Simulation summary

Q: What does HSEsol give for CuAl5Se8 (F-43m)?
A: The conventional cell volume is 1143 Å³, the number of formula units Z is 4 and the volume per atom is 20.41 Å³.

Task: estimate the PBEsol result for SmCu₂Si₂ (I4/mmm).
Answer: conventional cell volume (10 atoms) 156.5 Å³